Computed values

We ran r2SCAN on Cs3HO8Se2 [P2_1/m] and found that its cell volume V (Z = 2) is 546.6 Å³ and its volume per atom is 19.52 Å³. We ran revTPSS on tetragonal BCr [I4_1/amd] and found that its cell volume V (Z = 8) is 130.4 Å³. When Mo3Nb2 [R-3m] is calculated with r2SCAN, the cell volume V (hexagonal axes, Z = 3) is 247.5 Å³. We ran r2SCAN on Co2GdGe2 [I4/mmm] and found that its cell volume V is 157.2 Å³ and its number of formula units Z is 2. We ran r2SCAN0 on LaPt [Cmcm] and found that its cell volume V is 202.7 Å³, its number of formula units Z is 4 and its volume per atom is 25.34 Å³. When BaPd2O4 [I41/a] is calculated with r2SCAN, the cell volume V is 408.5 Å³, the number of formula units Z is 4 and the volume per atom is 14.59 Å³. We ran PBE+D3(BJ) on AsIn [Pa-3] and found that its cell volume V (16 atoms) is 414.5 Å³. When D022 Al3Ti [I4/mmm] is calculated with revPBE, the cell volume V is 129.6 Å³, the number of atoms in the cell is 8 and the volume per atom is 16.20 Å³. We ran HSE06 on ilmenite-type MnO3Ti and found that its cell volume V (hexagonal axes) is 324.6 Å³ and its number of atoms in the cell is 30. When Ni4Pd4Pt [I4/mmm] is calculated with SevenNet-0 (machine-learned potential), the cell volume V is 244.2 Å³, the number of formula units Z is 2 and the volume per atom is 13.57 Å³. When Ge5Si4Sn [Cm] is calculated with PBEsol, the cell volume V (20 atoms) is 451.4 Å³ and the volume per atom is 22.57 Å³. When B1 CTi is calculated with r2SCAN, the cell volume V (Z = 4) is 81.06 Å³. We ran PBEsol on Co3Fe2MnNi6 [Pmm2] and found that its cell volume V (12 atoms) is 127.6 Å³. We ran HSE06 on HgMg2S3 [Cm] and found that its cell volume V is 285.1 Å³ and its number of formula units Z is 2. We ran HSE06 on RuTa5 [C2/m] and found that its cell volume V is 205.4 Å³ and its number of formula units Z is 2. When NiAs-type STi is calculated with PBE, the cell volume V (Z = 2) is 59.53 Å³ and the volume per atom is 14.88 Å³.